formula	symmetry	system	theory	phonon thermal conductivity in the a direction inside one 100 nm grain [W/(m·K)]	phonon thermal conductivity in the b direction inside one 100 nm grain [W/(m·K)]	single-grain lattice thermal conductivity κ$_{l}$ (c axis, 100 nm grain) [W/(m·K)]
calcium zinc oxide (CaZn$_{7}$O$_{8}$)	P3m1	absolute temperature 300 K	r²SCAN	7.5	7.5	8.8